DFT results

DFT-PBEsol gives Be substituting for Si in akimotoite (MgSiO3) [R-3] (1 in 14) a substitution energy of 6.08 eV.
r²SCAN+rVV10 gives Fm-3m ZrB12(100) on top of Fm-3m Cu(100), lattice match 3 a work of separation of 3.60 J/m², a shortest distance across of 2.12 Å and a contact potential of 0.143 eV.
DFT (LDA) gives LiO2Cl [Cmcm] (remark: doubtful: it relaxed to a cell whose proportions differ from the given one's by over 8%) a lowest optical phonon at the zone centre (negative if imaginary) of 58.28 cm⁻¹.
DFT (r2SCAN) gives Zr4CO [Pnc2] (remark: metallic, and in good metals electrons carry most of the heat) an electronic thermal conductivity by Wiedemann Franz at 300 K of 4.9 W/(m K), a bulk over shear modulus of 2.07, a longitudinal sound speed of 6.33 km/s, a transverse sound speed of 3.43 km/s, a mean sound speed of 3.83 km/s, a Debye temperature of 448 K and a minimum lattice thermal conductivity of 1.1 W/(m K).
DFT-PBEsol predicts that the (010) CdBeSe2 surface [Pmc2_1] (13.9 Å slab) has a computed band gap of 1.74 eV.
DFT (r2SCAN) gives GaZn2CuS4 [I-42m] an electron Frohlich coupling of 0.386, an electron polaron binding of 16 meV, an electron polaron mass of 0.20 m_e, a hole Frohlich coupling of 0.849, a hole polaron binding of 35 meV and a mean longitudinal polar phonon of 41 meV.
r²SCAN with HSE06 band edges gives the Eu_Ga defect in ordered GaAs0.25P0.75 [P-43m] a zero phonon line (electron capture at charge 0) of 1.01 eV, a relaxation energy (electron capture at charge 0) of 0.11 eV, a mean phonon energy (electron capture at charge 0) of 22 meV, a classical barrier to nonradiative capture (electron capture at charge 0) of 1.89 eV, an emission peak if radiative (electron capture at charge 0) of 0.90 eV and an emission width at 300 K (electron capture at charge 0) of 0.18 eV.
DFT (r2SCAN) predicts that ZnAg14Ge [Amm2] has an energy of formation of 0.04 eV per atom.
r²SCAN+rVV10 gives Mn5O8 [C2/m] a shear modulus of 61 GPa and a Young's modulus of 162 GPa.
DFT (r2SCAN) predicts that ordered Mg0.4Cd0.6S0.6Se0.4 [R3m] ((0001)-plane biaxial strain: -1.5%) has a volume of 25.2 Å³ per atom.
r²SCAN with HSE06 band edges predicts that the Yb3Ge5–InAs(001) interface (remark: this method failed a lab check: a barrier's change between two contacts on one III–V crystal; this method failed a lab check: a barrier's change between two nitrides or other such compounds on Si or Ge) has an electron barrier of -0.331 eV and a hole barrier of 0.580 eV.
r²SCAN+SOC predicts that electrons in MgMoN2 [P63/mmc] (remark: The undoped crystal's own electrons and holes change the coefficient by 10 μV/K or more up to 10¹⁹ per cm³ at 900 K, and the second set's often at heavier doping and lower temperature too. Those values hang on the gap, and on giving electrons and holes the same relaxation time. r2SCAN usually makes a gap too narrow. HSE06 gives these bands a gap of 1.24 eV) has a Seebeck coefficient at 600 K (doping 1e+18 per cm³) of -672 μV/K, a Seebeck coefficient at 600 K (doping 1e+19 per cm³) of -476 μV/K, a Seebeck coefficient at 600 K (doping 1e+20 per cm³) of -278 μV/K and a Seebeck coefficient at 600 K (doping 1e+21 per cm³) of -95 μV/K.
r²SCAN+rVV10 gives the (11-23) surface of KZnP [P63/mmc] a surface energy of 0.67 J/m².
HSE06+SOC gives Cd2CaSb2 [P-3m1] a undoped Seebeck coefficient with scattering by density of states (300 K) of 275 μV/K, a undoped Seebeck coefficient with scattering by density of states (600 K) of 114 μV/K and a undoped Seebeck coefficient with scattering by density of states (900 K) of 74 μV/K.
Experimentally, unstrained CaF2 (Fm-3m) has an exciton binding energy of 1 eV (single crystal, from exciton peak to conduction band bottom, spectra accuracy about 0.6 eV, X-ray emission/quantum yield spectra). Experimentally, unstrained CaF2 (fluorite, Fm-3m) has a refractive index of 1.434 (visible light). HSE06+BSE gives CaF2 [Fm-3m] (+1.12% shear strain between [001] and [110]) a binding energy of the lowest direct exciton of 1.315 eV, an energy of the lowest bright exciton of 8.375 eV and a refractive index at 589 nm with excitons of 1.573.
DFT (r2SCAN) predicts that Sn2In3 [Immm] has a states at the Fermi level of 0.47 per eV per atom.
hybrid DFT (HSE06) predicts that IrC2 [Immm] (cell parameters taken from IrB2) has a computed band gap of 0.00 eV.
DFT (r2SCAN) gives Mg2ZrTaN4 [P2/m] an elastic constant (C11) of 481 GPa, an elastic constant (C12) of 112 GPa, an elastic constant (C13) of 81.5 GPa, an elastic constant (C22) of 467 GPa, an elastic constant (C23) of 88.7 GPa and an elastic constant (C33) of 398 GPa.
DFT (r2SCAN) predicts that Ba2GeS4 [Pnma] has a computed least direct gap of 2.77 eV.
r²SCAN+rVV10 predicts that Sr2SbO2Te2 [C2/m] has a permittivity at 633 nm (ε1) of 7.3 and a permittivity at 633 nm (ε2) of 7.2.
DFT (r2SCAN) gives Ni2ScLa [Amm2] a states at the Fermi level of 0.68 per eV per atom.
r²SCAN+rVV10 gives C20H12Cd3N2O12 [P-1] an electron mass (at 17° from the normal to the ab plane) of 2.2 m_e, an electron mass (at 15° from [1−10]) of 3.8 m_e and an electron mass (at 21° from [111]) of 9.3 m_e.
r²SCAN+rVV10 shifted to the HSE06 gap gives SnPdS3 [C2/m] a refractive index at 589 nm (along a) of 2.74, a refractive index at 589 nm (perpendicular to the ab plane) of 3.09 and a refractive index at 589 nm (along b) of 3.27.
DFT (r2SCAN) predicts that erbium aluminium borate [R32] (absolute temperature 300 K) has a cubic forces at classical thermal displacements percent of harmonic of 11, a four phonon percent of heat carrying phonons scattering of 6 and a tunnelling percent of conductivity of 6.